DFT results

scheelite-type MoBaO<sub>4</sub> [I4<sub>1</sub>/a, tetragonal] | r2SCANh | highest zone-center phonon frequency with LO-TO splitting 930 1/cm
xenotime YPO4 [I41/amd] | DFT (PBEsol) | highest zone-center phonon frequency with LO-TO splitting 1159 1/cm